Computed values

Task: estimate the PBE+U result for 3R-ScCuO2.
Answer: unit cell volume (hexagonal axes, 12 atoms) 157.4 Å³ and volume per atom 13.11 Å³

Q: What does DFT-PBE give for BaRuO2S (P4/mmm)?
A: The unit cell volume is 82.17 Å³ and the number of formula units Z is 1.

Task: estimate the PET-MAD-S 1.6 (machine-learned potential) result for MgZn4S3Se2 (I-4m2).
Answer: unit cell volume 428.2 Å³ and number of atoms in the cell 20

Task: estimate the DFT-PBEsol result for Ta2W6NbCr (Amm2).
Answer: unit cell volume (Z = 2) 315.4 Å³

Q: What does DFT-PBEsol give for Al2ZnGeO6 (R3)?
A: The unit cell volume (hexagonal axes, 30 atoms) is 274.7 Å³.

Task: estimate the DFT-HSE06 result for Pt2CuGa (P4/mmm).
Answer: unit cell volume 56.11 Å³ and number of atoms in the cell 4

Task: estimate the rev-vdW-DF2 result for CClN (Pmmn).
Answer: unit cell volume 116.8 Å³ and number of atoms in the cell 6

Q: What does PET-OMAD-S (machine-learned potential) give for MnP-type CrP (Pnma)?
A: The unit cell volume is 93.75 Å³ and the number of formula units Z is 4.

Q: What does optB86b-vdW give for ScPd (Pm-3m)?
A: The unit cell volume (2 atoms) is 35.38 Å³ and the volume per atom is 17.69 Å³.

Task: estimate the DFT-HSE06 result for Ta3Ag (Pm-3n).
Answer: unit cell volume 141.5 Å³ and number of atoms in the cell 8

Task: estimate the PBE+D3(BJ) result for CaCdPb (P-62m).
Answer: unit cell volume 249.2 Å³, number of atoms in the cell 9 and volume per atom 27.69 Å³

Q: What does DFT-PBEsol give for Ru10Ir17 (F-43m)?
A: The unit cell volume is 1489 Å³, the number of formula units Z is 4 and the volume per atom is 13.79 Å³.

Q: What does DFT-HSE06 give for IrNi3Cu4 (Cmm2) (remark: doubtful)?
A: The unit cell volume is 195.3 Å³ and the number of atoms in the cell is 16.

Task: estimate the DFT-PBEsol result for Mg3Pt2Au (P4/mmm).
Answer: unit cell volume (Z = 1) 95.76 Å³

Task: estimate the DFT-PBEsol result for FeCuBC (Amm2) (remark: not the ground state).
Answer: unit cell volume 64.36 Å³ and number of formula units Z 2

Q: What does DFT-r2SCAN give for Ba4CuInBi4 (Pnma)?
A: The unit cell volume is 1574 Å³ and the number of atoms in the cell is 40.